First-principles data

tetragonal CaMn<sub>4</sub>Sn<sub>6</sub> (space group #121) / DFT-r2SCAN / electrons per atom (filled shells, Mn 3d): 5.8 / band centre from the Fermi level (filled shells, Mn 3d): -2.79 eV / electrons per atom (filled shells, Sn 5s): 1.6 / band centre from the Fermi level (filled shells, Sn 5s): -7.51 eV / electrons per atom (filled shells, Sn 5p): 2.9 / band centre from the Fermi level (filled shells, Sn 5p): -3.13 eV
orthorhombic K<sub>2</sub>Al<sub>2</sub>O<sub>2</sub>TeS (space group #25) / DFT-PBEsol / volume: 22 Å³ per atom
tetragonal YMg<sub>9</sub>Zn<sub>2</sub> (space group #141) / DFT-r2SCAN / plasma frequency: 3.30 eV / rms Fermi velocity: 4.70 ×10⁵ m/s / resistivity times mean free path: 23.2 ×10⁻¹⁶ Ω m² / lowest plasma frequency: 3.17 eV / highest plasma frequency: 3.55 eV / resistivity times mean free path along best axis: 20.0 ×10⁻¹⁶ Ω m²
tetragonal YbAu<sub>2</sub>Si<sub>2</sub> (space group #139), (100) slab, 4.3-Å-thick slab / HSE03 / computed band gap: 0.0 eV
hexagonal LiBrO<sub>4</sub>·3H<sub>2</sub>O (space group #186) / r²SCAN+rVV10 / electron mass (in the ab plane): 0.96 m_e / electron mass (along c): 0.90 m_e
amorphous La0.6Tm0.4O1.5 on 4H-SiC / r²SCAN with hybrid band edges (remark: a learned potential made the glass; 4f levels left out) / hole barrier: 2.111 eV
MnGaNO (space group Pca21) / DFT-r2SCAN (remark: not the ground state) / energy of formation: -1.2 eV per atom
orthorhombic LaCu<sub>3</sub>O<sub>2</sub>(CO<sub>3</sub>) (space group #54) / r²SCAN+rVV10 / computed band gap: 1.2 eV
monoclinic K<sub>2</sub>Cu<sub>2</sub>PaSe<sub>4</sub> (space group #12) / DFT-HSE06 / computed band gap: 1.6 eV
tetragonal Ba<sub>2</sub>MgAg<sub>4</sub>Sn<sub>3</sub> (space group #115) / DFT-r2SCAN / computed band gap: 0.0 eV
Y2Al3 (space group Cmcm) / DFT-HSE06 / energy of formation: -0.5 eV per atom
MnPt7 (space group Cmmm), +0.75% biaxial strain in the (001) plane / PBEsol+DMFT / largest lasting moment of a d shell in the paramagnet: 3.933 μB / largest instantaneous moment of a d shell: 4.043 μB
orthorhombic Sc<sub>3</sub>GaO (space group #63) / DFT-r2SCAN / elastic constant (C11): 200 GPa / elastic constant (C12): 60.2 GPa / elastic constant (C13): 62.9 GPa / elastic constant (C22): 173 GPa / elastic constant (C23): 67.8 GPa / elastic constant (C33): 218 GPa
tetragonal Ca<sub>3</sub>PbS<sub>4</sub> (space group #123), at 2 GPa / DD-RSH-CAM / computed band gap: 1.8 eV
orthorhombic Sc<sub>2</sub>B<sub>3</sub>C (space group #25) / DFT-r2SCAN / field gradient Vzz (C): 0.56 ×10²¹ V/m² / field gradient's asymmetry (C): 0.00
C6H8CuIN2 (space group P21/c) / r²SCAN+rVV10 / quadrupole coupling size (I): 447 MHz / highest NQR line (I): 119 MHz
Ca4Tc5O20 (space group I41/a), (001) surface / DFT-r2SCAN / adsorption energy of whole H2 in r2SCAN: -0.10 eV
orthorhombic PtNiCuAl (space group #47) / DFT-PBEsol / density of states within about 0.2 eV of the Fermi level: 0.267 states/eV per atom / mean Fermi velocity: 4.564 10⁵ m/s
monoclinic C<sub>6</sub>H<sub>6</sub>N<sub>6</sub>O<sub>3</sub> (space group #11) / r²SCAN+SOC / valence spin splitting: 0.00 meV / valence spin splitting coefficient α: 0.00 eV Å / conduction spin splitting: 0.00 meV / conduction spin splitting coefficient α: 0.00 eV Å
orthorhombic Pd<sub>2</sub>PtCu<sub>4</sub> (space group #71) / DFT-r2SCAN / field gradient Vzz (Pd): 2.11 ×10²¹ V/m² / field gradient's asymmetry (Pd): 0.56 / quadrupole coupling size (Pd): 33.7 MHz / highest NQR line (Pd): 9.59 MHz
Pt4AuCu (space group P4/mmm) / DFT-PBEsol / density of states within about 0.4 eV of the Fermi level: 1.102 states/eV per atom
tetragonal GaCr<sub>2</sub>O<sub>6</sub> (space group #136) / r²SCAN+U / energy of formation: -1.9 eV per atom
orthorhombic NbVCoPt (space group #47) / DFT-r2SCAN / nearest neighbours (Nb–Co): 2.70 Å / nearest neighbours (V–Pt): 2.70 Å
tetragonal Ni<sub>5</sub>SnS (space group #123) / DFT-r2SCAN / states at Fermi level with spin-orbit coupling: 0.64 per eV per atom